{"compound": "PtBa2Ge", "space_group": "No. 160", "method": "r2SCAN+rVV10", "ε_2^inter(3 eV)": 3.7, "ε_2^inter(5 eV)": 4.3}
{"compound": "Cs2RbPa2O7", "space_group": "I4/mmm", "method": "r2SCAN meta-GGA", "ε_2^inter(3 eV)": 0.02, "ε_2^inter(5 eV)": 2.5}
{"compound": "AuY4C2Sb", "space_group": "No. 187", "method": "r2SCAN meta-GGA", "ε_2^inter(0.5 eV)": 49, "ε_2^inter(0.75 eV)": 13, "ε_2^inter(1 eV)": 9.3, "ε_2^inter(1.25 eV)": 11, "ε_2^inter(1.5 eV)": 13, "ε_2^inter(2 eV)": 15}
{"compound": "SrAg4Bi2", "space_group": "R-3m", "method": "r2SCAN meta-GGA", "ε_2^inter(0.5 eV)": 8.8, "ε_2^inter(0.75 eV)": 11, "ε_2^inter(1 eV)": 14, "ε_2^inter(1.25 eV)": 13, "ε_2^inter(1.5 eV)": 16, "ε_2^inter(2 eV)": 24}
{"compound": "MnNi2Al5", "space_group": "I4/mmm", "method": "r2SCAN meta-GGA", "ε_2^inter(0.5 eV)": 20, "ε_2^inter(0.75 eV)": 23, "ε_2^inter(1 eV)": 34, "ε_2^inter(1.25 eV)": 33, "ε_2^inter(1.5 eV)": 30, "ε_2^inter(2 eV)": 24}
{"compound": "Mg3Ag2Zn2P4", "space_group": "P-3m1", "method": "r2SCAN meta-GGA", "ε_2^inter(0.5 eV)": 5.5, "ε_2^inter(0.75 eV)": 0.93, "ε_2^inter(1 eV)": 1.3, "ε_2^inter(1.25 eV)": 2.5, "ε_2^inter(1.5 eV)": 3.3, "ε_2^inter(2 eV)": 6.6}
{"compound": "Nb5Ge3", "space_group": "P63/mcm", "method": "r2SCAN meta-GGA", "ε_2^inter(3 eV)": 17, "ε_2^inter(5 eV)": 13}
{"compound": "CrCeOS2", "space_group": "No. 12", "method": "r2SCAN meta-GGA", "ε_2^inter(0.5 eV)": 3.9, "ε_2^inter(0.75 eV)": 2.7, "ε_2^inter(1 eV)": 1.8, "ε_2^inter(1.25 eV)": 0.63, "ε_2^inter(1.5 eV)": 1.6, "ε_2^inter(2 eV)": 4.7}
{"compound": "InPd2SrSi", "space_group": "No. 129", "method": "r2SCAN meta-GGA", "ε_2^inter(0.5 eV)": 76, "ε_2^inter(0.75 eV)": 46, "ε_2^inter(1 eV)": 31, "ε_2^inter(1.25 eV)": 21, "ε_2^inter(1.5 eV)": 19, "ε_2^inter(2 eV)": 8.8}
{"compound": "RuLaP2", "space_group": "No. 11", "method": "r2SCAN meta-GGA", "ε_2^inter(3 eV)": 9.5, "ε_2^inter(5 eV)": 9.2}
{"compound": "GaV3N", "space_group": "No. 221", "method": "r2SCAN meta-GGA", "ε_2^inter(0.5 eV)": 73, "ε_2^inter(0.75 eV)": 42, "ε_2^inter(1 eV)": 37, "ε_2^inter(1.25 eV)": 22, "ε_2^inter(1.5 eV)": 17, "ε_2^inter(2 eV)": 21}
{"compound": "In3Zn2Y2", "space_group": "No. 63", "method": "r2SCAN meta-GGA", "ε_2^inter(3 eV)": 16, "ε_2^inter(5 eV)": 7.0}
{"compound": "Sn4IrNi2", "space_group": "No. 166", "method": "r2SCAN meta-GGA", "ε_2^inter(3 eV)": 17, "ε_2^inter(5 eV)": 8.8}
{"compound": "SnPtTi6", "space_group": "No. 200", "method": "r2SCAN meta-GGA", "ε_2^inter(3 eV)": 13, "ε_2^inter(5 eV)": 8.2}
{"compound": "NiMgSc", "space_group": "No. 63", "method": "r2SCAN meta-GGA", "ε_2^inter(0.5 eV)": 50, "ε_2^inter(0.75 eV)": 41, "ε_2^inter(1 eV)": 33, "ε_2^inter(1.25 eV)": 34, "ε_2^inter(1.5 eV)": 26, "ε_2^inter(2 eV)": 18}
{"compound": "Y6Ge2AsTe3", "space_group": "No. 12", "method": "r2SCAN+rVV10", "ε_2^inter(3 eV)": 8.4, "ε_2^inter(5 eV)": 10}
{"compound": "Y2SnS", "space_group": "R3m", "method": "r2SCAN meta-GGA", "ε_2^inter(0.5 eV)": 35, "ε_2^inter(0.75 eV)": 21, "ε_2^inter(1 eV)": 22, "ε_2^inter(1.25 eV)": 26, "ε_2^inter(1.5 eV)": 21, "ε_2^inter(2 eV)": 18}
{"compound": "Sc5Ge3", "space_group": "P63/mcm", "method": "r2SCAN meta-GGA", "ε_2^inter(0.5 eV)": 23, "ε_2^inter(0.75 eV)": 20, "ε_2^inter(1 eV)": 19, "ε_2^inter(1.25 eV)": 18, "ε_2^inter(1.5 eV)": 22, "ε_2^inter(2 eV)": 20}
{"compound": "Au5Sb", "space_group": "No. 189", "method": "r2SCAN meta-GGA", "ε_2^inter(3 eV)": 12, "ε_2^inter(5 eV)": 5.3}
{"compound": "Ir3La2Si", "space_group": "No. 166", "method": "r2SCAN meta-GGA", "ε_2^inter(3 eV)": 16, "ε_2^inter(5 eV)": 10}
{"compound": "ZnAuPtPd", "space_group": "No. 99", "method": "r2SCAN meta-GGA", "ε_2^inter(3 eV)": 9.8, "ε_2^inter(5 eV)": 5.4}
{"compound": "TiHf5N5", "space_group": "No. 12", "method": "r2SCAN meta-GGA", "ε_2^inter(0.5 eV)": 94, "ε_2^inter(0.75 eV)": 57, "ε_2^inter(1 eV)": 41, "ε_2^inter(1.25 eV)": 28, "ε_2^inter(1.5 eV)": 22, "ε_2^inter(2 eV)": 10}
{"compound": "AgMg2Sc", "space_group": "No. 216", "method": "r2SCAN meta-GGA", "ε_2^inter(3 eV)": 10, "ε_2^inter(5 eV)": 7.7}
{"compound": "AlRhRuY2", "space_group": "No. 44", "method": "r2SCAN meta-GGA", "ε_2^inter(3 eV)": 18, "ε_2^inter(5 eV)": 6.4}